Computed values

formula & space group & theory & E$_f$ [eV atom⁻¹] \\
\hline
Cs$_2$GeO$_2$Se & #57 & r²SCAN+rVV10 & -1.57 \\
lithium copper hydride (Li$_3$CuH$_4$) & #31 & r2SCAN meta-GGA & -0.35 \\